First-principles data

[r²SCAN] Y2GaS (Cmcm): reflectivity at 450 nm = 38 %, reflectivity at 550 nm = 40 %, reflectivity at 633 nm = 43 %, reflectivity at 650 nm = 44 %